DFT results

Q: What does LDA give for BVO₄ [Cmmm]?
A: The volume of the unit cell (12 atoms) is 94.35 Å³ and the volume per atom is 7.863 Å³.

Task: estimate the r2SCAN result for CuNi₄Y [P6/mmm].
Answer: volume of the unit cell (12 atoms) 161.4 Å³ and volume per atom 13.45 Å³

Task: estimate the PBEsol result for AlCuAg₂ [P4mm].
Answer: volume of the unit cell (Z = 1) 59.25 Å³

Task: estimate the PBEsol result for CuCo₂SrO₄ [P4/mmm].
Answer: volume of the unit cell (8 atoms) 103.9 Å³

Task: estimate the BEEF-vdW result for beta-YPS.
Answer: volume of the unit cell 294.7 Å³ and number of atoms in the cell 22

Task: estimate the PBEsol result for cobalt distannide [I4/mcm].
Answer: volume of the unit cell (Z = 4) 212.8 Å³

Q: What does r2SCAN give for AgSb₃O₆ [P2/m]?
A: The volume of the unit cell is 154.4 Å³ and the number of formula units Z is 1.

Task: estimate the r2SCAN+D3(BJ) result for Ga2PbBr6 [R3].
Answer: volume of the unit cell (hexagonal axes, 27 atoms) 904.0 Å³ and volume per atom 33.48 Å³

Q: What does PET-OMat-S (machine-learned potential) give for NbMoHf [P4/nmm]?
A: The volume of the unit cell (6 atoms) is 111.5 Å³ and the volume per atom is 18.59 Å³.

Q: What does LDA give for orthorhombic IrV?
A: The volume of the unit cell is 104.6 Å³ and the number of formula units Z is 4.

Task: estimate the PBEsol+D3 result for KHS [P21/m].
Answer: volume of the unit cell (6 atoms) 130.1 Å³

Q: What does r2SCAN+rVV10 give for Pd5Te3 [C2221]?
A: The volume of the unit cell (32 atoms) is 665.3 Å³.

Q: What does LDA give for B1 lead monosulfide?
A: The volume of the unit cell (Z = 4) is 199.2 Å³.

Task: estimate the optB86b-vdW result for LiCsO [P4/nmm].
Answer: volume of the unit cell (6 atoms) 106.4 Å³

Q: What does PET-MAD-S 1.6 (machine-learned potential) give for ordered YSc₀.₅In₀.₅N₂ [I4̄m2]?
A: The volume of the unit cell (16 atoms) is 214.4 Å³.

Q: What does r2SCAN give for B2 CdSc [Pm3̄m]?
A: The volume of the unit cell (2 atoms) is 43.68 Å³.

Q: What does LDA give for rock-salt MgSe [Fm-3m]?
A: The volume of the unit cell is 156.8 Å³, the number of atoms in the cell is 8 and the volume per atom is 19.60 Å³.

Task: estimate the r2SCAN result for strontium oxyorthosilicate [I4/mcm].
Answer: volume of the unit cell (Z = 4) 510.1 Å³

Task: estimate the r2SCAN result for ordered W₀.₅Mo₀.₅Ge₀.₂₅Si₁.₇₅ [P4mm].
Answer: volume of the unit cell (12 atoms) 163.1 Å³ and volume per atom 13.59 Å³

Task: estimate the PBEsol result for ordered CaMnRhAs₁.₅P₀.₅ [C2] (remark: doubtful: it relaxed to a cell whose proportions differ from the given one's by over 8%).
Answer: volume of the unit cell (20 atoms) 330.3 Å³

Task: estimate the LDA result for IrLaP [I4₁md].
Answer: volume of the unit cell 238.0 Å³ and number of formula units Z 4

Task: estimate the MACE-MPA-0 (machine-learned potential) result for MnPd2Zn [Fm-3m].
Answer: volume of the unit cell 235.4 Å³ and number of atoms in the cell 16

Q: What does r2SCAN+D3(BJ) give for Mo₃W₂S₃Se₇ [Cm]?
A: The volume of the unit cell is 592.7 Å³, the number of formula units Z is 2 and the volume per atom is 19.76 Å³.

Task: estimate the HSE06 result for WSTe [F4̄3m].
Answer: volume of the unit cell (48 atoms) 1071 Å³ and volume per atom 22.31 Å³